DFT results

MgSnO3 in Pm-3m / PBEsol / Hill-averaged Poisson ratio 0.307 / longitudinal sound speed in the polycrystalline material 7.278 km s⁻¹ / polycrystalline transverse sound velocity 3.837 km s⁻¹ / Debye temperature Θ_D from the average sound velocity 547.6 K
pseudocubic Si3P4 in P-43m / PBEsol / Hill-averaged Poisson ratio 0.197 / longitudinal sound speed in the polycrystalline material 7.420 km s⁻¹ / polycrystalline transverse sound velocity 4.556 km s⁻¹ / Debye temperature Θ_D from the average sound velocity 569.2 K
cubic PtRb2 in Fm-3m / PBEsol / Hill-averaged Poisson ratio 0.306 / longitudinal sound speed in the polycrystalline material 2.172 km s⁻¹ / polycrystalline transverse sound velocity 1.147 km s⁻¹ / Debye temperature Θ_D from the average sound velocity 112.8 K
cubic Ir3V in Pm-3m / r2SCAN / Hill-averaged Poisson ratio 0.229 / longitudinal sound speed in the polycrystalline material 5.926 km s⁻¹ / polycrystalline transverse sound velocity 3.513 km s⁻¹ / Debye temperature Θ_D from the average sound velocity 481.9 K
tetragonal MgPtRhHf in I-4m2 / PBEsol / Hill-averaged Poisson ratio 0.339 / longitudinal sound speed in the polycrystalline material 4.457 km s⁻¹ / polycrystalline transverse sound velocity 2.200 km s⁻¹ / Debye temperature Θ_D from the average sound velocity 291.3 K
cubic Pb6Ir7Y4 in Im-3m / r2SCAN / Hill-averaged Poisson ratio 0.277 / longitudinal sound speed in the polycrystalline material 4.112 km s⁻¹ / polycrystalline transverse sound velocity 2.285 km s⁻¹ / Debye temperature Θ_D from the average sound velocity 276.7 K
LiPd2 in Fd-3m / PBEsol / Hill-averaged Poisson ratio 0.288 / longitudinal sound speed in the polycrystalline material 4.885 km s⁻¹ / polycrystalline transverse sound velocity 2.666 km s⁻¹ / Debye temperature Θ_D from the average sound velocity 350.1 K
cubic Mn4ZrSc in F-43m / r2SCAN (remark: doubtful) / Hill-averaged Poisson ratio 0.214 / longitudinal sound speed in the polycrystalline material 5.295 km s⁻¹ / polycrystalline transverse sound velocity 3.194 km s⁻¹ / Debye temperature Θ_D from the average sound velocity 404.4 K
cubic barium hexafluorotitanate (BaTiF6) in Fm-3m / HSEsol / Hill-averaged Poisson ratio 0.344
spinel magnesium chromite / r2SCAN (remark: not the ground state) / Hill-averaged Poisson ratio 0.314 / longitudinal sound speed in the polycrystalline material 8.366 km s⁻¹ / polycrystalline transverse sound velocity 4.354 km s⁻¹ / Debye temperature Θ_D from the average sound velocity 663.9 K